CuRhTi4 in No. 123
functional: DFT-PBEsol
ρλ along the c-axis: 32.52 10⁻¹⁶ Ω m²
polycrystalline Poisson's ratio ν (Hill average): 0.301
longitudinal wave velocity of the polycrystalline aggregate: 6.104 km s⁻¹
transverse elastic wave velocity in the polycrystal: 3.259 km s⁻¹
θD from the mean sound velocity: 440.1 K

CMoTi in No. 166, at the lattice parameters of TiNbC
functional: DFT (r2SCAN)
ρλ along the c-axis: 20.64 10⁻¹⁶ Ω m²

CZr2 in No. 136
functional: DFT-PBEsol
ρλ along the c-axis: 11.45 10⁻¹⁶ Ω m²

CaCuGe in No. 194
functional: DFT-PBEsol
ρλ along the c-axis: 7.766 10⁻¹⁶ Ω m²